Calculated properties

DFT-PBE run on Ba2TaTiO6 in Fm-3m, no. 225 finished: conventional cell volume (Z = 4) = 542.3 Å³, volume per atom = 13.56 Å³
GFN1-xTB (tight binding) run on ordered ZrS1.5Se0.5 in R3m, no. 160 (remark: doubtful: it relaxed to a cell whose proportions differ from the given one's by over 8%) finished: volume of the unit cell (hexagonal axes, 18 atoms) = 391.0 Å³, volume per atom = 21.72 Å³
DFT (LDA) run on Si4Ge3C in P-43m, no. 215 finished: unit cell volume (Z = 1) = 139.2 Å³
DFT-r2SCAN run on RuCu2Ag in P3m1 finished: volume of the unit cell (Z = 1) = 54.37 Å³
PET-OMat-S+D3(BJ) (machine-learned potential) run on ordered In0.5Ga0.5Sb in P3m1, no. 156 finished: volume of the unit cell (8 atoms) = 255.6 Å³
DFT-r2SCAN run on Sn3GeO8 in P-421m, no. 113 finished: conventional cell volume = 273.1 Å³, number of formula units Z = 2
DFT-r2SCAN run on PdAu4Cu3Sn4 in C2/m finished: unit cell volume = 439.4 Å³, number of formula units Z = 2
r2SCAN+rVV10 run on C6H16N2O10Te2V2 in P-1, no. 2 finished: conventional cell volume = 373.5 Å³, number of atoms in the cell = 38
DFT-r2SCAN run on Be2TeSe in P-4m2, no. 115 finished: conventional cell volume = 79.43 Å³, number of formula units Z = 1
DFT-r2SCAN run on LiZnVO4 (lithium zinc vanadate) in Pc, no. 7 finished: unit cell volume (Z = 2) = 181.0 Å³
r2SCAN+rVV10 run on Rb2MnHf2Se6 in C2/m, no. 12 finished: conventional cell volume = 627.2 Å³, number of atoms in the cell = 22
DFT-r2SCAN run on Mn6SSeTe4 in P3m1, no. 156 finished: cell volume (Z = 1) = 354.1 Å³
r2SCAN+U run on NiPtF6 in R-3, no. 148 finished: cell volume V (hexagonal axes, Z = 3) = 287.0 Å³
PET-MAD-S 1.6 (machine-learned potential) run on Ti3W3Sb2 in R32 finished: unit-cell volume (hexagonal axes, 24 atoms) = 401.5 Å³, volume per atom = 16.73 Å³
MACE-MPA-0 (machine-learned potential) run on SrSc2TiO6 in R3, no. 146 finished: unit-cell volume (hexagonal axes, Z = 3) = 379.2 Å³, volume per atom = 12.64 Å³
DFT-PBE run on TiNb3Co4 in P4/mmm finished: volume of the unit cell = 114.0 Å³, number of atoms in the cell = 8
DFT-r2SCAN run on Fe3Co3Si2 in R3m, no. 160 finished: unit cell volume (hexagonal axes, Z = 3) = 260.4 Å³
DFT-PBE run on Sc3Ni2Si2 in C2/m, no. 12 finished: cell volume V (Z = 4) = 462.8 Å³
rev-vdW-DF2 run on NbMoSe4 in P-6m2 finished: cell volume (6 atoms) = 127.6 Å³
DFT (LDA) run on Ga4P2SbAs in I-4, no. 82 finished: unit cell volume = 357.2 Å³, number of formula units Z = 2
r2SCAN+rVV10 run on Cs2ZnBr4 (caesium tetrabromozincate) in Pnma, no. 62 finished: volume of the unit cell (28 atoms) = 1029 Å³
GFN1-xTB (tight binding) run on B3 aluminum monophosphide finished: conventional cell volume (8 atoms) = 172.0 Å³
DFT-r2SCAN run on ordered In0.5Ga0.5P0.5Sb0.5 in R3m, no. 160 finished: volume of the unit cell (hexagonal axes, 24 atoms) = 657.2 Å³
SevenNet-0 (machine-learned potential) run on Mn3Ni2 in P4/mmm, no. 123 finished: unit cell volume (10 atoms) = 117.0 Å³
DFT-HSE06 run on InGaAl2Te6 in P1 finished: unit-cell volume = 337.5 Å³, number of atoms in the cell = 10, volume per atom = 33.75 Å³
DFT-r2SCAN run on IrPd2Zn3 in P4/mmm, no. 123 finished: unit cell volume = 82.56 Å³, number of formula units Z = 1
LAK run on La6SnSiC2 in Fm-3m finished: unit cell volume = 1150 Å³, number of formula units Z = 4, volume per atom = 28.75 Å³
r2SCAN+rVV10 run on Ba2YInSe5 in P-1, no. 2 finished: cell volume V = 542.9 Å³, number of atoms in the cell = 18
DFT-r2SCAN run on NiPtP4 in P21/c, no. 14 finished: cell volume V = 175.4 Å³, number of atoms in the cell = 12, volume per atom = 14.62 Å³
DFT-PBEsol run on BaRh2In in R-3m finished: unit cell volume (hexagonal axes) = 301.1 Å³, number of atoms in the cell = 12
DFT-r2SCAN run on W2SiGe3 in C2 finished: cell volume V (12 atoms) = 176.0 Å³, volume per atom = 14.66 Å³
DFT-PBE run on pyrochlore lanthanum dititanate finished: unit cell volume = 1152 Å³, number of formula units Z = 8